When Ca₆ZnAl (I4/mmm) is calculated with r2SCAN, the mean Bader effective charge QB of Ca is 0.70 e, the mean Bader effective charge QB of Zn is -1.87 e and the mean Bader effective charge QB of Al is -2.35 e. When Zr4RhIr (I422) is calculated with r2SCAN (remark: metallic, and in good metals electrons carry most of the heat), the B/G is 5.60, the longitudinal speed of sound is 4.23 km/s, the speed of sound (transverse waves) is 1.61 km/s, the vm is 1.82 km/s, the Debye temperature is 199 K and the κL,min is 0.56 W/m·K. In the lab, unstrained BN (4-coordinated) shows a refractive index of 2.117 (at 589 nm). In the lab, unstrained BN (hexagonal, P63/mmc) shows an exciton binding energy of 130 meV. When boron nitride (Fmm2) (biaxial ε∥ = -2%, (010) plane) is calculated with HSE06+BSE, the ground-state direct-exciton binding energy is 0.730 eV, the optical gap (lowest bright exciton) is 5.226 eV and the BSE refractive index at 589 nm is 2.180. We ran r2SCAN on Mn3GeN (Pm-3m) and found that its Mn 3d partial density of states at the Fermi level per eV per Mn atom is 0.50, its Ge 4s partial density of states at the Fermi level per eV per Ge atom is 0.023, its Ge 4p partial density of states at the Fermi level per eV per Ge atom is 0.30 and its N 2p partial density of states at the Fermi level per eV per N atom is 0.11. When Ag₂HgSiSTe₃ (Cm) is calculated with rev-vdW-DF2, the V/N is 29.7 Å^3/atom. We ran r²SCAN with HSE06 band edges on a nitrogen-on-arsenic substitution (N(As)) in monoclinic zinc diarsenide (crystallographic site 4e at (0.07, 0.74, 0.89), synthesis conditions most favoring the defect) and found that its energy of formation for net charge +2 with the electron chemical potential at the VBM is 2.73 eV, its energy of formation for net charge +1 with the electron chemical potential at the VBM is 2.24 eV, its energy of formation for net charge 0 with the electron chemical potential at the VBM is 2.01 eV and its energy of formation for net charge -2 with the electron chemical potential at the VBM is 4.59 eV. When a sheet of Li2UBr6 (P-31c) (2 layers) is calculated with r²SCAN+D3(BJ) (remark: not the ground state; doubtful: the reference from which the result counts may be unsound), the energy of cleavage is 0.13 J/m^2. When scandium oxide fluoride (P2₁/c) is calculated with r2SCAN, the CBM effective mass is 5.80 m_0.